{"formula": "Ca7CdO8", "sg": "P4/mmm", "xc": "r2SCAN", "unit cell volume [Å³]": 218.6, "number of formula units Z": 1, "volume per atom [Å³]": 13.66}
{"formula": "LiCaCu3Ru3O12", "sg": "R-3", "xc": "r2SCAN+U", "unit-cell volume (hexagonal axes) [Å³]": 612.0, "number of formula units Z": 3}
{"formula": "trigonal CuGaGe3", "sg": "P3_121", "xc": "PET-OMat-S (machine-learned potential)", "unit cell volume [Å³]": 273.0, "number of formula units Z": 3}
{"formula": "MgInB2C2", "sg": "Pmm2", "xc": "PBEsol", "cell volume (6 atoms) [Å³]": 69.75}
{"formula": "GaAl4As5", "sg": "I-4m2", "xc": "r2SCAN", "cell volume V (20 atoms) [Å³]": 456.9}
{"formula": "trigonal MgCd5O6", "sg": "P3m1", "xc": "PBE", "volume of the unit cell (Z = 1) [Å³]": 193.7, "volume per atom [Å³]": 16.14}
{"formula": "azurite (Cu3(CO3)2(OH)2)", "xc": "r2SCAN", "conventional cell volume [Å³]": 304.2, "number of formula units Z": 2}
{"formula": "orthorhombic Ta3GeC", "sg": "Cmcm", "xc": "r2SCAN", "cell volume V [Å³]": 290.6, "number of formula units Z": 4, "volume per atom [Å³]": 14.53}
{"formula": "cubic ordered Ba0.75Sr0.25S", "sg": "Pm-3m", "xc": "PET-OMAD-S (machine-learned potential)", "unit cell volume (8 atoms) [Å³]": 245.8}
{"formula": "CuCd24Be7Se32", "sg": "P-43m", "xc": "r2SCAN+rVV10", "conventional cell volume [Å³]": 1616, "number of atoms in the cell": 64}
{"formula": "monoclinic Sr3Lu4O9", "sg": "C2/m", "xc": "HSE06", "unit cell volume (32 atoms) [Å³]": 467.2}
{"formula": "IrPt2Cu", "sg": "R-3m", "xc": "r2SCAN", "unit cell volume (hexagonal axes, Z = 3) [Å³]": 170.2}